{"compound": "ZrScLa₂Sb₄", "space_group": "P2/m, monoclinic", "method": "r2SCAN+rVV10", "energy above hull [meV/atom]": 34, "cohesive energy [eV/atom]": 4.95, "states at Fermi level [per eV per atom]": 0.31, "unenhanced Sommerfeld coefficient [mJ/(mol K²)]": 5.84, "density [g/cm³]": 6.37, "formation energy with spin-orbit coupling [eV/atom]": -1.222}
{"compound": "Y4CuSeS2", "space_group": "P2/m", "method": "DFT (r2SCAN)", "energy above hull [meV/atom]": 43, "cohesive energy [eV/atom]": 5.28, "states at Fermi level [per eV per atom]": 0.60, "unenhanced Sommerfeld coefficient [mJ/(mol K²)]": 11.36, "density [g/cm³]": 5.21}